Calculations on a random substitutional alloy of LuAg₃Au (I4/m) with r2SCAN meta-GGA yield an atomic volume of 18.6 Å³/atom.
With r²SCAN+rVV10, we obtain for Hg₂CdTe₂Se (Cmc2₁) a Hg 5d partial density of states at the Fermi level per eV per Hg atom of 0.00, a Cd 4d partial density of states at the Fermi level per eV per Cd atom of 0.00, a Te 5s partial density of states at the Fermi level per eV per Te atom of 0.00, a Te 5p partial density of states at the Fermi level per eV per Te atom of 0.003 and a Se 4p partial density of states at the Fermi level per eV per Se atom of 0.002.
With r²SCAN with spin–orbit coupling, we obtain for CaRu2P2 (I4/mmm) (remark: The undoped crystal's own electrons and holes change the coefficient by 10 μV/K or more up to 10²¹ per cm³ at 300 K, up to 10²¹ at 600 K and up to 10²¹ at 900 K, and the second set's often at heavier doping and lower temperature too. Those values, of which some even have their sign reversed, hang on the overlap, and on giving electrons and holes the same relaxation time. r2SCAN can close a real gap. HSE06 gives these bands no gap) an electrical conductivity per relaxation time σ/τ of the undoped material at 300 K of 360 ×10¹⁸ per Ω m s, an electrical conductivity per relaxation time σ/τ of the undoped material at 600 K of 360 ×10¹⁸ per Ω m s and an electrical conductivity per relaxation time σ/τ of the undoped material at 900 K of 360 ×10¹⁸ per Ω m s.
With DFT (PBEsol), we obtain for a neutral Si-on-Zn antisite defect in CaAgZnSi₂ (I-4m2) (25-atom host supercell) an electronic DOS in a window of about ±0.4 eV centered on the Fermi energy of 0.223 states/eV per atom.